| Crystal | Symmetry | System | Theory | Remark | Effective mass of electrons [m_e] |
|---|---|---|---|---|---|
| Hf3S4Se2 | Cm | - | HSE06+D3(BJ) | doubtful | 0.54 |
| C2O6RbTl | C2/c | - | r2SCAN | - | 0.68 |
| Cr2Cs6O7 | P2_1/c | - | r²SCAN+U | - | 31.00 |
| BeMgS4Zn2 | R3m | - | LAK | - | 0.27 |
| HfS3Se3Sn2 | P3m1 | - | PBEsol+SOC | - | 0.43 |
| Cs3Sm2TbTe6 | C2/m | - | r²SCAN+rVV10 | - | 0.46 |
| ClFLi2 | P4/nmm | - | r2SCAN | - | 0.61 |
| CsCdCoH6 | P312 | at 3 GPa | r2SCAN | - | 1.07 |
| Br3SmTb | C2/m | - | r²SCAN+rVV10 | - | 1.70 |
| B2CSe | I-42d | - | HSE06 | - | 0.32 |
| AgCu2HO10S2 | C2/m | - | r2SCAN | - | 6.30 |
| CaSe5Zn4 | I-4m2 | - | r2SCAN | - | 0.16 |